Calculated properties

Q: What does r²SCAN + SOC give for rhombohedral Ba2SeBr2 in R-3m?
A: The valence-band spin-orbit splitting ΔSO is 0.38 eV, the energy separation of the spin-split valence bands is 0.00 meV, the valence-band spin-splitting strength αv is 0.00 eV Å, the conduction-band spin splitting is 0.00 meV and the spin-splitting coefficient αCB is 0.00 eV Å.

Task: estimate the r²SCAN + SOC result for orthorhombic CeThTiN4 in Cmcm.
Answer: valence-band spin-orbit splitting ΔSO 0.082 eV, energy separation of the spin-split valence bands 0.00 meV, valence-band spin-splitting strength αv 0.00 eV Å, conduction-band spin splitting 0.00 meV and spin-splitting coefficient αCB 0.00 eV Å

Task: estimate the DFT-r2SCAN result for the neutral point defect Hf(i) in tetragonal HfIn2 in P4/mmm (24-site supercell, μ_Hf at the Hf-rich limit).
Answer: energy of formation 0.5 eV

Q: What does DFT-r2SCAN give for tetragonal SrIr4In8 in I4/mmm?
A: The electronic density of states at the Fermi level N(EF) is 0.52 per eV per atom.

Task: estimate the DFT-r2SCAN result for monoclinic Cs2Ca3(SO4)4 in P2_1/c.
Answer: occupation n_5p per Cs atom 6.0, occupied Cs 5p band center relative to the valence band maximum -5.86 eV, occupation n_3p per S atom 1.2, occupied S 3p band center relative to the valence band maximum -5.98 eV, occupation n_2p per O atom 5.0 and occupied O 2p band center relative to the valence band maximum -2.66 eV

Q: What does DFT (LDA) give for tetragonal MgMnSe2 in P-4m2 (at 1.5 gigapascals)?
A: The largest local magnetic moment (spin contribution) is 4.380 Bohr magnetons.

Q: What does DFT-r2SCAN give for aluminum yttrium silicon titanium oxide glass (Y/(Al+Y+Si+Ti) = 0.18, Si/(Al+Y+Si+Ti) = 0.11, Ti/(Al+Y+Si+Ti) = 0.07) (remark: a learned potential made the glass)?
A: The static dielectric constant is 10.777.

Q: What does r²SCAN+U give for rhombohedral MgTiSn(PO4)3 in R3c?
A: The rigidity modulus is 55.5 GPa, the elastic modulus is 146 GPa, the Poisson ratio (ν) is 0.31, the density ρ is 3.50 g/cc, the inverse volume compressibility is 128 GPa and the universal anisotropy factor AU is 0.12.

Q: What does HSE06 + SOC give for holes in orthorhombic Ba2PdO3 in Immm?
A: The thermopower at 600 K for a doping level of 1e+18 cm⁻³ is 692 uV/K, the thermopower at 600 K for a doping level of 1e+19 cm⁻³ is 494 uV/K, the thermopower at 600 K for a doping level of 1e+20 cm⁻³ is 296 uV/K and the thermopower at 600 K for a doping level of 1e+21 cm⁻³ is 116 uV/K.

Q: What does r²SCAN+U give for triclinic CaCoP2O7 in P-1?
A: The elastic stiffness C44 is 44.4 GPa, the elastic stiffness C55 is 60.9 GPa, the elastic stiffness C66 is 45.8 GPa, the elastic stiffness C14 is 3.2 GPa, the elastic stiffness C15 is -14.9 GPa and the elastic stiffness C16 is -0.7 GPa.

Q: What does DFT-r2SCAN give for cubic PdAgAuBi in F-43m?
A: The electronic density of states at the Fermi level N(EF) is 0.20 per eV per atom.

Q: What does DFT-HSE06 give for Pb3TeO4I2 in Amm2?
A: The calculated Eg is 2.6 eV.